First-principles data

formula	symmetry	case	observed	method	result
B3N2P	I-4m2	+0.75% biaxial strain in the (110) plane	-	PET-MAD-S 1.6 (machine-learned potential)	mean lattice thermal conductivity at 300 K 141.6 W/(m K); lattice thermal conductivity across the c axis at 300 K 165.7 W/(m K); mean lattice thermal conductivity at 300 K with a single isotope of each element 154.6 W/(m K)
cubic aluminum nitride	F-43m	-	AlN (P63mc): thermal conductivity = 170 W/(m K) (packaging material)	PET-OMat-S (machine-learned potential)	mean lattice thermal conductivity at 300 K 273.2 W/(m K); mean lattice thermal conductivity at 300 K with a single isotope of each element 273.7 W/(m K)